Computed values

We ran r2SCAN+rVV10 on Be2 Mn1 Sb1 [P4/nmm] and found that its unit-cell volume is 115.9 Å³ and its number of formula units Z is 2.

When Al16 Nb1 Ni2 Ta4 Ti1 [Fmm2] is calculated with SevenNet-0 (machine-learned potential), the unit-cell volume is 1496 Å³ and the number of atoms in the cell is 96.

We ran HSE06+D3 on K2 S4 W1 [Pnma] and found that its conventional cell volume (Z = 4) is 742.3 Å³.

We ran r²SCAN on Mn1 Nb3 [Pm-3n] and found that its unit-cell volume is 137.9 Å³, its number of atoms in the cell is 8 and its volume per atom is 17.24 Å³.

When 3R-AgAlO2 is calculated with r²SCAN, the conventional cell volume (hexagonal axes) is 125.1 Å³, the number of atoms in the cell is 12 and the volume per atom is 10.42 Å³.

When La1 Na1 O7 Sb2 [Imma] is calculated with r²SCAN, the volume of the conventional unit cell is 574.6 Å³ and the number of atoms in the cell is 44.

We ran r²SCAN on F6 K1 Li1 Sr2 [Cmc21] and found that its volume of the unit cell is 662.8 Å³ and its number of formula units Z is 4.

We ran r2SCAN+D3(BJ) on Ge1 S4 Sc2 [R-3m] and found that its volume of the conventional unit cell (hexagonal axes) is 475.1 Å³ and its number of formula units Z is 3.

We ran HSE on F1 Hf1 N1 [P21/c] and found that its unit cell volume (Z = 4) is 150.1 Å³ and its volume per atom is 12.51 Å³.

We ran r2SCAN+rVV10 on P6 Rh7 Sr2 [P-421m] and found that its volume of the conventional unit cell (30 atoms) is 502.5 Å³ and its volume per atom is 16.75 Å³.

When La1 Mn1 Ni2 [P63/mmc] is calculated with r²SCAN, the volume of the unit cell is 147.7 Å³, the number of atoms in the cell is 8 and the volume per atom is 18.46 Å³.

We ran r2SCAN+rVV10 on Au1 I2 Li1 [C2/c] and found that its cell volume is 503.4 Å³ and its number of atoms in the cell is 16.

We ran vdW-DF3-opt2 on Al1 Cl4 Cu1 [I-4] and found that its cell volume (Z = 2) is 277.5 Å³.

When Au4 Cu4 Pt1 [I4/mmm] is calculated with r²SCAN, the cell volume is 265.0 Å³, the number of atoms in the cell is 18 and the volume per atom is 14.72 Å³.

When C1 Ho2 O2 P2 [C2/m] is calculated with GGA-PBEsol, the volume of the unit cell (Z = 2) is 236.0 Å³.

When columbite-type CaNb2O6 is calculated with r²SCAN, the unit cell volume is 452.9 Å³ and the number of atoms in the cell is 36.